Computed values

With DFT-r2SCAN, we obtain for Cs2Cu3ZrF12 (P21/m) a pressure coefficient of the band gap dE_g/dP of -63.7 meV/GPa, a computed derivative of the band gap with respect to ln V of 2.78 eV, a computed dE_g^dir/d ln V of 2.93 eV, a logarithmic volume derivative of the magnetic moment of 0.00 and an inverse volume compressibility of 43.7 GPa.
With DFT-r2SCAN, we obtain for magnesium scandium selenide (I-42d) a pressure coefficient of the band gap dE_g/dP of -13.3 meV/GPa, a computed derivative of the band gap with respect to ln V of 0.71 eV and an inverse volume compressibility of 53.8 GPa.